DFT results

We ran PET-MAD-S 1.6 (machine-learned potential) on TiHfCAs (space group P3m1) and found that its lowest optical phonon at the zone centre (negative if imaginary) is 143.3 cm⁻¹.